DFT results

Task: estimate the HSE06 result for Cl on O's site next to N on O's site in wurtzite ZnO [P63mc] (remark: shallow levels aren't counted).
Answer: highest stable q 1 e and minimum stable defect charge q 0 e